Q: What does r2SCAN+rVV10 give for NbW2CoAl2 (space group Pmma)?
A: The DOS near E<sub>F</sub> (about ±0.4 eV) is 0.728 states/eV per atom.

Task: estimate the DFT-r2SCAN result for the Ti-W-Ir compound Ti<sub>6</sub>WIr<sub>5</sub> (space group Cmmm, orthorhombic).
Answer: elastic constant C<sub>11</sub> 358 GPa, elastic constant C<sub>12</sub> 181 GPa, elastic constant C<sub>13</sub> 196 GPa, elastic constant C<sub>22</sub> 360 GPa, elastic constant C<sub>23</sub> 194 GPa and elastic constant C<sub>33</sub> 296 GPa

Task: estimate the r2SCAN+rVV10 result for Ba<sub>5</sub>Sb<sub>3</sub>F (space group I4/mcm, tetragonal).
Answer: m*<sub>DOS</sub> (electrons) 0.43 m₀, 300 K effective density of conduction-band states N<sub>C</sub> 7.1e+18 cm^-3, E<sub>CB2</sub> − E<sub>CB1</sub> 0.22 eV, effective mass of holes 0.64 m₀, hole DOS mass m<sub>dh</sub> 1.2 m₀ and effective density of states for holes at T = 300 K 3.2e+19 cm^-3

Task: estimate the r2SCAN + spin-orbit coupling result for monoclinic YKRb<sub>2</sub>F<sub>6</sub>.
Answer: electronic band gap at the r2SCAN+SOC level 7.34 eV

Task: estimate the r2SCAN+rVV10 result for a cubic ErAuSn (110)/tetragonal SnO<sub>2</sub> (100) stack.
Answer: interface separation energy 2.15 J/m^2, closest atomic contact across the interface 2.09 angstrom and interfacial dipole shift -1.68 eV

Task: estimate the DFT-r2SCAN result for magnesium cobalt germanide (Mg<sub>2</sub>CoGe<sub>2</sub>) (space group C2/m, monoclinic).
Answer: orbital-resolved DOS at E<sub>F</sub> for Co 3d (eV⁻¹ per Co atom) 0.83, orbital-resolved DOS at E<sub>F</sub> for Ge 4s (eV⁻¹ per Ge atom) 0.027 and orbital-resolved DOS at E<sub>F</sub> for Ge 4p (eV⁻¹ per Ge atom) 0.31

Q: What does DFT-r2SCAN give for the Co-Ru-Al compound CoRuAl<sub>2</sub> (space group Fm-3m, cubic)?
A: The log-log slope of magnetic moment versus volume is 10.4 and the bulk modulus B is 184 GPa.

Task: estimate the DFT-r2SCAN result for SnGeSiO<sub>6</sub> (space group P312, trigonal).
Answer: Raman shift Δν̃ of the most intense peak 508 1/cm, % of total integrated Raman intensity in the dominant peak 35, Raman efficiency dS/dΩ of the most intense line 58 ×10⁻⁹ per cm per sr, total Raman scattering efficiency 160 ×10⁻⁹ per cm per sr and average electronic dielectric constant 3.84

Task: estimate the r2SCAN+rVV10 result for sodium lithium tin bromide (NaLiSnBr<sub>4</sub>) (space group Imma, orthorhombic).
Answer: hull distance 37 meV/atom, cohesive energy (E<sub>coh</sub>) 3.07 eV atom⁻¹, density 3.78 g cm⁻³ and formation energy with SOC -1.323 eV atom⁻¹

Task: estimate the DFT-r2SCAN result for CaCu3Ru4O12 (space group Im-3).
Answer: formation energy from the elements -1.28 eV atom⁻¹

Task: estimate the DFT-r2SCAN result for the Zn-Ga-Al compound Zn<sub>5</sub>Ga<sub>2</sub>Al<sub>4</sub> (space group C2/m, monoclinic).
Answer: 3p-projected electron count per Al site in the occupied bands 2.4 and aluminum 3p band centre (filled states only, Fermi level at zero) -3.98 eV

Task: estimate the HSE06 + spin-orbit coupling result for hole carriers in zinc titanium oxide (Zn<sub>2</sub>TiO<sub>4</sub>) (space group Imma, orthorhombic).
Answer: maximum PF/τ at 300 K 6.1 ×10¹⁰ W/(m K² s), maximum PF/τ at 600 K 19 ×10¹⁰ W/(m K² s) and maximum PF/τ at 900 K 35 ×10¹⁰ W/(m K² s)

Q: What does DFT-r2SCAN give for ordered Zn<sub>2</sub>Ga<sub>0.5</sub>Al<sub>0.5</sub> (space group Pmmm, orthorhombic)?
A: The theoretical band gap E<sub>g</sub> is 0.00 eV.

Q: What does DFT-r2SCAN give for La4CoSn8 (space group Pmm2)?
A: The density of states at the Fermi energy including spin-orbit interaction is 0.40 per eV per atom.

Q: What does r2SCAN+rVV10 give for strontium lanthanum phosphide (SrLa<sub>2</sub>P) (space group R3m, rhombohedral)?
A: The d<sub>NN</sub>(La–P) is 2.92 angstrom and the d<sub>NN</sub>(Sr–Sr) is 4.16 angstrom.

Task: estimate the r2SCAN+rVV10 result for titanium manganese tin oxide (TiMnSn<sub>2</sub>O<sub>8</sub>) (space group Immm, orthorhombic).
Answer: magnetization M 0.25 μB per atom

Task: estimate the r2SCAN+U+rVV10 result for potassium silver copper bromide (K<sub>3</sub>AgCu<sub>2</sub>Br<sub>8</sub>) (space group P-3m1, trigonal).
Answer: orbital-resolved DOS at E<sub>F</sub> for Ag 4d (eV⁻¹ per Ag atom) 0.44, orbital-resolved DOS at E<sub>F</sub> for Cu 3d (eV⁻¹ per Cu atom) 0.51 and orbital-resolved DOS at E<sub>F</sub> for Br 4p (eV⁻¹ per Br atom) 0.33

Q: What does DFT-HSE06 give for cesium scandium tantalum oxide (Cs<sub>3</sub>ScTa<sub>2</sub>O<sub>8</sub>) (space group P-3m1, trigonal)?
A: The theoretical band gap E<sub>g</sub> is 6.07 eV.

Q: What does r2SCAN+U give for sodium thallium tungsten fluoride (NaTl<sub>2</sub>WF<sub>6</sub>) (space group C2/m, monoclinic)?
A: The depth of the opposite-spin VBM below the overall VBM is 2.57 eV and the energy of the other spin channel's band edge above the conduction band minimum is 0.15 eV.

Task: estimate the DFT-r2SCAN result for the Mg-Mo-Rh compound MgMoRh<sub>2</sub> (space group P4/mmm, tetragonal).
Answer: asymmetry parameter η of the Rh EFG tensor 0.00

Task: estimate the HSE06+D3(BJ) result for Al4Ge4Te3S (space group Pm).
Answer: theoretical band gap E<sub>g</sub> 1.33 eV

Task: estimate the BEEF-vdW result for Ta2CrIr (space group P4/mmm) (remark: without LO-TO splitting).
Answer: maximum zone-center phonon frequency (no LO-TO splitting) 274 1/cm

Task: estimate the r2SCAN+rVV10 result for BiPbS<sub>2</sub>Br (space group P2<sub>1</sub>/m, monoclinic).
Answer: hull distance 75 meV/atom, cohesive energy (E<sub>coh</sub>) 3.26 eV atom⁻¹, density 6.19 g cm⁻³ and formation energy with SOC -0.499 eV atom⁻¹

Q: What does DFT-HSE06 give for the Nb-Ru-Ni-Al compound NbRuNiAl (space group I-4m2, tetragonal) (at a pressure of 8 GPa)?
A: The lowest zone-center optical phonon frequency (negative if imaginary) is 169.1 1/cm.

Task: estimate the DFT-HSE06 result for ordered Mg<sub>0.25</sub>Cd<sub>0.75</sub>Se (space group C2/m, monoclinic).
Answer: V/N 22.4 A^3/atom

Q: What does DFT-HSE06 give for the Ca-Mg-Au compound CaMgAu<sub>2</sub> (space group P4/mmm, tetragonal) (remark: without LO-TO splitting)?
A: The maximum zone-center phonon frequency (no LO-TO splitting) is 228 1/cm.

Q: What does r2SCAN+rVV10 give for C<sub>14</sub>H<sub>19</sub>ClO (space group P2<sub>1</sub>/m, monoclinic)?
A: The conduction-band effective mass along b is 2.1 m₀ and the electron effective mass at 2° from the a axis is 7.0 m₀.

Q: What does r2SCAN+rVV10 give for C12H10F3N3O (space group P-1)?
A: The d<sub>NN</sub>(H–N) is 1.02 angstrom, the d<sub>NN</sub>(C–H) is 1.08 angstrom, the d<sub>NN</sub>(C–N) is 1.15 angstrom, the d<sub>NN</sub>(C–O) is 1.23 angstrom, the d<sub>NN</sub>(C–F) is 1.34 angstrom and the d<sub>NN</sub>(C–C) is 1.38 angstrom.

Q: What does DFT-r2SCAN give for Ni<sub>4</sub>Zr<sub>2</sub>ScGe<sub>2</sub>Si<sub>2</sub> (space group Immm, orthorhombic)?
A: The electronic DOS at the Fermi energy is 0.57 per eV per atom.

Task: estimate the DFT-r2SCAN result for Ti<sub>4</sub>Sc<sub>2</sub>Ge<sub>3</sub>N<sub>3</sub> (space group C2/c, monoclinic).
Answer: average partial charge on scandium by Bader partitioning 1.60 e, average partial charge on titanium by Bader partitioning 1.50 e, average partial charge on germanium by Bader partitioning -1.14 e and average partial charge on nitrogen by Bader partitioning -1.93 e

Task: estimate the DFT-r2SCAN result for MoRhPt2 (space group Pmm2).
Answer: density of states at the Fermi energy including spin-orbit interaction 0.76 per eV per atom

Task: estimate the DFT-r2SCAN result for CaCu3P2 (space group C2/m).
Answer: 3d-projected electron count per Cu site in the occupied bands 9.7, copper 3d band centre (filled states only, Fermi level at zero) -3.64 eV, 3p-projected electron count per P site in the occupied bands 4.4 and phosphorus 3p band centre (filled states only, Fermi level at zero) -4.35 eV